Calculated properties

[PET-OMAD-S+D3(BJ) (machine-learned potential)] CsKTe in P4/nmm (remark: without LO-TO splitting): ω_max(Γ) = 145 cm-1
[MACE-MPA-0 (machine-learned potential)] Co1 Ni4 in Immm (remark: without LO-TO splitting): ω_max(Γ) = 251 cm-1
[GGA-PBEsol] Ge2 Ir3 Ni3 Si1 in P-62m (remark: without LO-TO splitting): ω_max(Γ) = 393 cm-1
[PBE0-1/3+SOC] NaBrF2 in P63/mmc (remark: without LO-TO splitting): ω_max(Γ) = 538 cm-1
[r²SCAN] TlNbO4 in P2/c (remark: without LO-TO splitting): ω_max(Γ) = 775 cm-1
[r²SCAN] Ag5 F6 Na1 in C2/m (remark: has imaginary modes; without LO-TO splitting): ω_max(Γ) = 293 cm-1
[r²SCAN+D3(BJ)] YMg2SbO6 in R3, on the lattice of YCd2SbO6 (remark: without LO-TO splitting): ω_max(Γ) = 626 cm-1
[GAM] Ca1 In1 Zn2 in P4/mmm (remark: without LO-TO splitting): ω_max(Γ) = 223 cm-1
[MACE-MPA-0 (machine-learned potential)] NbMo7 in P4/mmm (remark: without LO-TO splitting): ω_max(Γ) = 252 cm-1
[HSE] In4 Mg1 Pd2 Sr1 in Immm (remark: without LO-TO splitting): ω_max(Γ) = 326 cm-1
[GGA-PBEsol] La2 Li3 Ru1 in R-3m (remark: without LO-TO splitting): ω_max(Γ) = 516 cm-1
[r²SCAN] ordered Ba0.8Ca0.2ZrO3 in I-42m (remark: has imaginary modes; without LO-TO splitting): ω_max(Γ) = 807 cm-1